1. Ba3MgNb2O9 [P-3m1]: DFT (r2SCAN) vibrational free energy at 50 K 58 meV atom⁻¹, vibrational free energy at 100 K 56 meV atom⁻¹, vibrational free energy at 200 K 45 meV atom⁻¹, vibrational free energy at 298 K 25 meV atom⁻¹, vibrational free energy at 600 K -72 meV atom⁻¹, vibrational free energy at 1000 K -257 meV atom⁻¹
2. Rh2GeAs [P21/m]: DFT (r2SCAN) Ge-site Vzz -7.16 ×10²¹ V/m², asymmetry parameter of the electric field gradient at Ge 0.73, magnitude of CQ(Ge) 33.9 MHz, highest-frequency Ge NQR line 5.41 MHz, As-site Vzz 10.4 ×10²¹ V/m², asymmetry parameter of the electric field gradient at As 0.93
3. Mn₄Nb₂O₉ [Cc]: DFT (r2SCAN) Curie-Weiss temperature θCW -299 K; vs measured: Mn4Nb2O9 (P-3c1): Curie-Weiss temperature = -250 K (magnetic susceptibility)
4. YSb on top of 3C-SiC(100): r²SCAN with HSE06 band edges (remark: this method failed its lab check) electron barrier height 0.63 eV, hole barrier height 1.59 eV
5. CuInMg₂Se₄ [Cm]: MACE-MPA-0 (machine-learned potential) formation enthalpy -0.83 eV/atom
6. Ac₂CsLiO₄ [Cmcm]: r²SCAN shifted to the HSE06 gap RI (long-wavelength limit) 1.89, electronic contribution to the dielectric constant 3.56, n(589 nm) 1.92, long-wavelength birefringence 0.013, birefringence at 589 nm 0.014, νd 37
7. In₂IrMg₄Ni [P6̄m2]: DFT (r2SCAN) imaginary part of the dielectric constant due to interband transitions at 3 eV 11, imaginary part of the dielectric constant due to interband transitions at 5 eV 5.8
8. Cd₅S₃Se₃Zn [R3]: DFT (PBEsol) effective mass of electrons 0.09 m_e
9. F₃NaTl₂ [Immm]: r²SCAN+rVV10 energy cost of exfoliation per unit area (ΔE_exf) 25.9 meV/Å^2, E_exfoliation 75 meV atom⁻¹, ionization potential of the 2D sheet 5.08 eV, monolayer electron affinity 3.07 eV
10. AlPtTi [P6₃/mmc]: DFT (r2SCAN) average Bader volume per Ti atom 10.5 Å³, average Bader volume per Pt atom 29.2 Å³, average Bader volume per Al atom 7.1 Å³
11. OSn [Pmn2₁], +2.4% shear strain between [100] and [001]: r²SCAN+rVV10 E_strain 0.984 meV atom⁻¹, shear stress τ 0.692 GPa
12. Sc3WFe8 [R3m]: DFT (r2SCAN) density of states at the Fermi energy including spin-orbit interaction 0.54 per eV per atom, binding energy per atom relative to free atoms (SOC included) 4.77 eV/atom